At the r2SCAN meta-GGA level, Ag2 Al3 Zn1 (space group P4/mmm, no. 123) shows a principal EFG component Vzz at the Zn site of -0.89 ×10²¹ V/m², an EFG asymmetry parameter η at the Zn site of 0.00, a magnitude of the Zn quadrupole coupling constant of 2.62 MHz and a highest NQR transition frequency for Zn of 0.787 MHz.
According to r2SCAN meta-GGA, Ni1 Si1 V6 (space group Pm-3, no. 200) has a principal EFG component Vzz at the V site of 3.12 ×10²¹ V/m², an EFG asymmetry parameter η at the V site of 0.47, a magnitude of the V quadrupole coupling constant of 3.92 MHz, a highest NQR transition frequency for V of 0.821 MHz, a principal EFG component Vzz at the Ni site of 0.00 ×10²¹ V/m² and a principal EFG component Vzz at the Si site of 0.00 ×10²¹ V/m².
According to r2SCAN meta-GGA, Cr4 Cu1 Ga1 Se8 (space group F-43m, no. 216) has a principal EFG component Vzz at the Cu site of 0.00 ×10²¹ V/m², a principal EFG component Vzz at the Ga site of 0.00 ×10²¹ V/m², a principal EFG component Vzz at the Cr site of -0.92 ×10²¹ V/m², an EFG asymmetry parameter η at the Cr site of 0.00, a magnitude of the Cr quadrupole coupling constant of 3.32 MHz and a highest NQR transition frequency for Cr of 1.66 MHz.
According to r2SCAN meta-GGA, C2 Sc3 Sn2 Ti1 (space group P3m1, no. 156) has a principal EFG component Vzz at the Ti site of 1.20 ×10²¹ V/m², an EFG asymmetry parameter η at the Ti site of 0.00, a magnitude of the Ti quadrupole coupling constant of 7.20 MHz and a highest NQR transition frequency for Ti of 1.54 MHz.
According to r²SCAN+U, Ba3Ti2MoO9 (space group C2/m) has a principal EFG component Vzz at the Ti site of -1.52 ×10²¹ V/m², an EFG asymmetry parameter η at the Ti site of 0.02, a magnitude of the Ti quadrupole coupling constant of 9.10 MHz, a highest NQR transition frequency for Ti of 1.95 MHz, a principal EFG component Vzz at the Mo site of -8.16 ×10²¹ V/m² and an EFG asymmetry parameter η at the Mo site of 0.01.
At the r²SCAN+rVV10 level, wurtzite HgTe shows a principal EFG component Vzz at the Te site of 1.08 ×10²¹ V/m² and an EFG asymmetry parameter η at the Te site of 0.00.
At the r2SCAN meta-GGA level, CsRb3K2F6 (space group C2/m) shows a principal EFG component Vzz at the Cs site of 5.31 ×10²¹ V/m², an EFG asymmetry parameter η at the Cs site of 0.02, a magnitude of the Cs quadrupole coupling constant of 0.440 MHz, a highest NQR transition frequency for Cs of 0.094 MHz, a principal EFG component Vzz at the K site of -0.106 ×10²¹ V/m² and an EFG asymmetry parameter η at the K site of 0.12.
According to r²SCAN+rVV10, As2 Cs2 In1 Rb1 (space group Ibam, no. 72) has a principal EFG component Vzz at the As site of -16.4 ×10²¹ V/m², an EFG asymmetry parameter η at the As site of 0.07, a magnitude of the As quadrupole coupling constant of 123 MHz and a highest NQR transition frequency for As of 61.7 MHz.
At the r2SCAN meta-GGA level, La2 O6 Zn1 Zr1 (space group R-3, no. 148) shows a principal EFG component Vzz at the O site of -2.06 ×10²¹ V/m², an EFG asymmetry parameter η at the O site of 0.77, a magnitude of the O quadrupole coupling constant of 1.27 MHz and a highest NQR transition frequency for O of 0.350 MHz.
According to r2SCAN meta-GGA, Cr1 V12 (space group R-3m, no. 166) has a principal EFG component Vzz at the Cr site of 3.43 ×10²¹ V/m², an EFG asymmetry parameter η at the Cr site of 0.00, a magnitude of the Cr quadrupole coupling constant of 12.4 MHz and a highest NQR transition frequency for Cr of 6.22 MHz.
According to r2SCAN meta-GGA, In9 Ni4 Sc11 (space group Cmmm, no. 65) has a principal EFG component Vzz at the Ni site of 3.55 ×10²¹ V/m², an EFG asymmetry parameter η at the Ni site of 0.95, a magnitude of the Ni quadrupole coupling constant of 13.9 MHz and a highest NQR transition frequency for Ni of 7.92 MHz.
According to r2SCAN meta-GGA, B2 Mn2 Rh5 Sn1 (space group P4/mbm, no. 127) has a principal EFG component Vzz at the B site of 0.32 ×10²¹ V/m², an EFG asymmetry parameter η at the B site of 0.43, a magnitude of the B quadrupole coupling constant of 0.315 MHz and a highest NQR transition frequency for B of 0.162 MHz.